We ran r2SCAN on Sc2LuAlO6 [R-3, No. 148] and found that its lowest optical phonon at the zone centre (negative if imaginary) is 133.3 cm⁻¹, its mean lattice thermal conductivity at 300 K is 10.05 W/(m K), its lattice thermal conductivity across the c axis at 300 K is 10.99 W/(m K), its lattice thermal conductivity along the c axis at 300 K is 8.171 W/(m K) and its mean lattice thermal conductivity at 300 K with a single isotope of each element is 10.06 W/(m K). When WOF4 (tungsten oxytetrafluoride) [I4, No. 79] is calculated with HSE06, the theoretical least direct gap is 6.45 eV. We ran HSE06+D3(BJ) on C4H10N2O4 [Pccn, No. 56] and found that its theoretical band gap is 7.02 eV. We ran r2SCAN on CaMgPd2In4 [Amm2, No. 38] and found that its interband ε2 (0.5 eV) is 57, its interband ε2 (0.75 eV) is 49, its interband ε2 (1 eV) is 35, its interband ε2 (1.25 eV) is 30, its interband ε2 (1.5 eV) is 26 and its interband ε2 (2 eV) is 17. When Ba2PtSi [R3m, No. 160] is calculated with r2SCAN+rVV10, the states at Fermi level with spin-orbit coupling is 0.79 per eV per atom. When the monoclinic Sb2AsS2(20-1)/tetragonal barium titanate (110) interface is calculated with r2SCAN+rVV10, the work of separation is 0.53 J/m², the shortest distance across is 2.28 Å and the interface dipole is 0.55 eV. We ran HSE06+D3 on TeSe2 [P-3m1, No. 164] and found that its volume is 25.3 Å³ per atom. When Fe3Co [C2/m, No. 12] is calculated with r2SCAN, the magnetisation is 2.49 T and the spin polarisation at Fermi level is -28 %. When Fe3Co (phase not stated) is measured, the saturation magnetisation is 2.504 T (298 K). We ran r2SCAN+rVV10 on the tetragonal NbRu(111)/orthorhombic PdP2O6(210) interface (remark: this method failed a lab check: work of separation) and found that its work of separation is 2.70 J/m². When AgSe2O5 [C2/c, No. 15] is calculated with r2SCAN+rVV10 (remark: without LO-TO splitting), the highest zone-center phonon is 834 cm⁻¹. When cristobalite-type BAsO4 [I-4] is calculated with r2SCAN, the field gradient Vzz (B) is -0.008 ×10²¹ V/m², the field gradient's asymmetry (B) is 0.00, the quadrupole coupling size (B) is 0.0075 MHz, the highest NQR line (B) is 0.0037 MHz, the field gradient Vzz (As) is -0.48 ×10²¹ V/m² and the field gradient's asymmetry (As) is 0.00. When a cadmium-on-magnesium substitution in MgYAu2 [P63/mmc, No. 194] (1-in-8 replacement) is calculated with PBEsol, the substitution energy is 0.41 eV.